With r²SCAN+D3(BJ), we obtain for NbTaLu<sub>4</sub>K<sub>2</sub>O<sub>12</sub> [#8] (remark: doubtful: it includes the strain energy of another functional's geometry) a formation energy referenced to the C2/m phases of KLu<sub>2</sub>NbO<sub>6</sub> and KLu<sub>2</sub>TaO<sub>6</sub> of 0.001 meV atom⁻¹.